{"compound": "amorphous Ge22Se62.4Te15.6", "method": "HSE06", "remark": "a learned potential made the glass", "calculated gap without tail states [eV]": 2.052}
{"compound": "As2La6SiTe3", "space_group": "C2/m, monoclinic", "method": "r2SCAN+rVV10", "reflectivity for light of wavelength 450 nm [%]": 32, "reflectivity for light of wavelength 550 nm [%]": 29, "reflectivity for light of wavelength 633 nm [%]": 25, "reflectivity for light of wavelength 650 nm [%]": 24}